Computed values

compound & space group & method & remark & result \\
\hline
intermetallic RuCd₃Sn & R-3m & r²SCAN+rVV10 & - & magnetic moment per formula unit 0.00 μB \\
cesium potassium copper arsenide (CsK₂Cu₃As₂) & R-3m & r2SCAN & - & total spin moment 0.00 μB per formula unit \\
Cl₆RbTe & R-3m & r²SCAN+rVV10 & - & magnetic moment 0.00 μB per formula unit \\
Mn3CoNi2 & Pmmm & PBEsol & not the ground state & net moment 4.41 μB/formula unit \\
magnesium nickel oxide (Mg₆NiO₈) & Fm-3m & r²SCAN+U & - & total magnetic moment per formula unit 0.00 μB \\
intermetallic Pt₃Tl₄ & R-3m & r2SCAN & - & magnetic moment 0.00 μB per formula unit \\
titanium phosphide (Ti₈P₉) & C2/m & r2SCAN & - & net moment 0.00 μB/formula unit \\
titanium nitride (Ti₁₉N₂₀) & P4/mmm & r2SCAN & - & magnetic moment 0.00 μB/formula unit \\
CuGaNi₄TaZn₃ & R3m & r2SCAN & - & magnetic moment per formula unit 0.00 μB \\
intermetallic HfNiPd₆ & P4/mmm & r2SCAN & - & magnetic moment per formula unit 0.00 μB \\
zinc tin oxide (ZnSnO₂) & Pca2₁ & HSE06 & - & total spin moment per formula unit 0.00 μB \\
dipotassium cyanamide & I4/mmm & r2SCAN & - & net magnetic moment 0.00 μB per formula unit \\
tantalum telluride (Ta₂Te₃) & R-3m & r2SCAN & - & net magnetic moment 0.00 μB/formula unit \\
intermetallic Fe₄PtNi₃ & C2/m & PBE & another spin order may be lower & magnetic moment 13.01 μB per formula unit \\
thallium barium iron oxide (TlBa₂FeO₅) & P4/mmm & r²SCAN+U & - & total magnetic moment 0.00 μB per formula unit \\
Sr2ScTaO6 & C2/m & r2SCAN & - & magnetic moment 0.00 μB/formula unit \\
praseodymium manganese copper arsenide (Pr₂Mn₃Cu₉As₇) & P-6 & r2SCAN & 4f moments left out; the magnetic order is undecided & total magnetic moment 4.84 μB/formula unit \\
IrCo4 & R-3m & r²SCAN+rVV10 & another spin order may be lower & total magnetic moment 8.30 μB/formula unit \\
GeHf₉Si₄ & I4/mcm & r2SCAN & - & total magnetic moment 0.00 μB/formula unit \\
Na3Mn2CrTe6 & C2/m & r²SCAN+rVV10 & - & total spin moment 11.00 μB/formula unit \\
C₂CdN₂Ni & P31m & r2SCAN & - & total spin moment per formula unit 0.00 μB \\
Ti3Ta2C4 & C2/m & r2SCAN & - & net magnetic moment 0.00 μB/formula unit \\
intermetallic Y₂NiPt & Pmc2₁ & r2SCAN & - & magnetic moment 0.00 μB/formula unit \\
indium titanium nitride (In₂Ti₆N₇) & P-3m1 & r2SCAN & - & total spin moment 0.00 μB/formula unit \\
Y3ZrF & Pm-3m & r²SCAN+rVV10 & - & magnetic moment 0.00 μB per formula unit \\
intermetallic NbMoNi₁₄ & P4/mmm & r2SCAN & - & net moment 4.01 μB/formula unit \\
lithium iron chloride (LiFeCl₃) & Amm2 & r²SCAN+U & - & net moment 2.0 μB/formula unit \\
nickel niobium sulfide (NiNbS₂) & P6₃mc & r2SCAN & the magnetic order is undecided & net magnetic moment per formula unit 0.35 μB \\
NiCd & Fd-3m & r2SCAN & - & magnetic moment per formula unit 0.47 μB \\
Ca2Y2O5 & Pbam & r2SCAN & - & net magnetic moment 0.00 μB/formula unit \\
hafnium iron germanide (Hf₂Fe₃Ge) & P6₃/mmc & PBE & - & net moment 4.0 μB per formula unit \\
BiFe₂O₈Sb & Immm & HSE12s & - & net magnetic moment 0.00 μB per formula unit \\